CsPdNpSe3 (Cmcm) was studied in r²SCAN+rVV10, where its principal component of the electric field gradient at the cesium site equals 7.35 ×10²¹ V/m², its asymmetry parameter η of the Cs EFG tensor equals 0.21, its magnitude of e²qQ/h at the Cs site equals 0.609 MHz and its Cs NQR frequency ν_NQR (highest line) equals 0.130 MHz. Ba2Ag2SbP (P-6m2, no. 187) was studied in r²SCAN+rVV10, where its principal component of the electric field gradient at the barium site equals -0.97 ×10²¹ V/m², its asymmetry parameter η of the Ba EFG tensor equals 0.00, its magnitude of e²qQ/h at the Ba site equals 5.51 MHz, its Ba NQR frequency ν_NQR (highest line) equals 2.76 MHz, its principal component of the electric field gradient at the antimony site equals -9.52 ×10²¹ V/m² and its asymmetry parameter η of the Sb EFG tensor equals 0.00. Within r²SCAN, scheelite scandium vanadate is found to have a principal component of the electric field gradient at the scandium site of -0.60 ×10²¹ V/m², an asymmetry parameter η of the Sc EFG tensor of 0.00, a magnitude of e²qQ/h at the Sc site of 3.19 MHz, a Sc NQR frequency ν_NQR (highest line) of 0.685 MHz, a principal component of the electric field gradient at the vanadium site of 6.66 ×10²¹ V/m² and an asymmetry parameter η of the V EFG tensor of 0.00. Zr5CSb3 (P6_3/mcm, no. 193) was studied in r²SCAN, where its principal component of the electric field gradient at the carbon site equals -0.66 ×10²¹ V/m², its asymmetry parameter η of the C EFG tensor equals 0.00, its principal component of the electric field gradient at the antimony site equals -15.1 ×10²¹ V/m², its asymmetry parameter η of the Sb EFG tensor equals 0.89, its magnitude of e²qQ/h at the Sb site equals 198 MHz and its Sb NQR frequency ν_NQR (highest line) equals 53.4 MHz.